r2SCAN gives Mg3FeH6 (P63/mmc) a unit cell volume (Z = 2) of 185.6 Å³ and a volume per atom of 9.280 Å³.
r2SCAN gives cubic Mn4Fe (P2_13) a unit cell volume of 270.2 Å³ and a number of formula units Z of 4.
PBEsol gives tetragonal Ca2MnCoO6 (P4/mmm) a unit cell volume (10 atoms) of 101.8 Å³.
LDA predicts that In2AlGaP3As (Cm) has a unit cell volume of 365.7 Å³ and a number of formula units Z of 2.
PBEsol predicts that Fe2O3 (R-3c) has a unit cell volume (hexagonal axes, Z = 6) of 252.1 Å³ and a volume per atom of 8.402 Å³.
HSE06 predicts that tetragonal Pd8TeS (P-4) has a unit cell volume of 158.9 Å³ and a number of formula units Z of 1.
PBE gives cubic Ba2CaCl6 (Fm-3m) a unit cell volume (36 atoms) of 1026 Å³ and a volume per atom of 28.49 Å³.
r2SCAN predicts that tetragonal CoNiPd2 (I4/mmm) has a unit cell volume (8 atoms) of 104.2 Å³.
MACE-MPA-0 (machine-learned potential) gives monoclinic Hf2Ta3WC6 (Cm) a unit cell volume (24 atoms) of 274.6 Å³.
HSEsol predicts that orthorhombic SrCN2 (Pnnm) has a unit cell volume of 127.0 Å³, a number of formula units Z of 2 and a volume per atom of 15.88 Å³.
PBEsol gives orthorhombic Pb2SeTe (Pmn2_1) a unit cell volume of 248.5 Å³ and a number of formula units Z of 2.
PBEsol predicts that monoclinic FePd3Pt (Cm) has a unit cell volume of 142.1 Å³ and a number of atoms in the cell of 10.
EAM (force field) predicts that FeCo7 (Cmm2) has a unit cell volume of 178.5 Å³ and a number of formula units Z of 2.
r2SCAN+rVV10 gives KNa5As2 (Immm) a unit cell volume of 488.6 Å³ and a number of formula units Z of 2.
r2SCAN predicts that orthorhombic YIrBe (Pnma) has a unit cell volume of 201.6 Å³ and a number of formula units Z of 4.
CHGNet 0.3.0 (machine-learned potential) gives tetragonal Ba2YTaO6 (P4/mmm) a unit cell volume of 156.9 Å³ and a number of atoms in the cell of 10.
HSE06 gives orthorhombic La2Te3 (Fddd) a unit cell volume of 3329 Å³ and a number of atoms in the cell of 80.
LDA predicts that monoclinic NaSH (P2_1/m) (remark: doubtful: it relaxed to a cell whose proportions differ from the given one's by over 8%) has a unit cell volume (6 atoms) of 92.88 Å³ and a volume per atom of 15.48 Å³.
r2SCAN+rVV10 predicts that tetragonal Sc3SnO (P4/mbm) has a unit cell volume (10 atoms) of 174.9 Å³ and a volume per atom of 17.49 Å³.
GFN1-xTB (tight binding) gives cubic SnSi2 (Fm-3m) a unit cell volume (Z = 4) of 261.8 Å³.
LDA gives trigonal Ca2SbCl (P3m1) a unit cell volume (4 atoms) of 127.2 Å³ and a volume per atom of 31.79 Å³.
PBEsol predicts that monoclinic Ge3Hf3N8 (Pm) has a unit cell volume of 203.3 Å³, a number of formula units Z of 1 and a volume per atom of 14.52 Å³.
r2SCAN+rVV10 gives Rh5As4P (Pnma) a unit cell volume of 607.6 Å³ and a number of formula units Z of 4.
PBE+U predicts that rutile MgF2 has a unit cell volume of 67.69 Å³ and a number of atoms in the cell of 6.